Calculated properties

1. Mn2N (Pnnm, orthorhombic): DFT (LDA) net magnetic moment μ 1.24 μB per atom
2. Mo6InSe4S4 (P1, triclinic): DFT-r2SCAN calculated electronic band gap 0.00 eV
3. TiRh3 (Pm-3m), Al substituting for Ti, 1 in 8: DFT-PBEsol substitution energy E_sub 0.67 eV
4. Pa-3 SrN2O6(100) on R-3 MgTiO3(10-14): r2SCAN+rVV10 with HSE06 band edges valence-band offset (SrN2O6 minus MgTiO3) -0.96 eV, conduction-band offset (SrN2O6 minus MgTiO3) -0.45 eV
5. double perovskite PtZnLa2O6, neutral O vacancy defect (v_O), site 4e at 0.26 0.7 0.05, O-rich: DFT-r2SCAN defect formation energy (no ionic relaxation) 4.02 eV, change in net magnetisation 0.0 μ_B
6. GaAg2BSe4 (I-4, tetragonal): r2SCAN with spin–orbit coupling spin-orbit-induced spin splitting in the valence band 69 meV, linear spin-splitting coefficient for holes 0.50 eV Å, conduction-band spin splitting 0.00 meV
7. C13H13NO3S (P-1, triclinic): r2SCAN with spin–orbit coupling Eg (r2SCAN+SOC) 3.98 eV
8. TbBr2Cl (C2/m, monoclinic): r2SCAN+rVV10 effective mass of holes in a direction inclined at 2° to [101] 0.85 mₑ, effective mass of holes in a direction inclined at 2° to [10−1] 4.4 mₑ, hole mass along the b-axis 5.7 mₑ
9. Lu3YSb2S2 (Cm, monoclinic): DFT-PBEsol lowest zone-center optical phonon frequency (negative if imaginary) 65.34 cm^-1
10. ZrScNaO4 (Pmc21, orthorhombic): r2SCAN shifted to the HSE06 gap refractive index at 589 nm for light polarized along a 2.02, b-axis refractive index at 589 nm 1.97, real part of the refractive index for E ∥ c at 589 nm 1.94
11. Mg4Sn3S7 (Imm2), at 1.5 GPa: TM calculated electronic band gap 0.16 eV
12. Hg2MgSe3 (Cm, monoclinic): DFT-HSE06 V/N 28.4 Å³/atom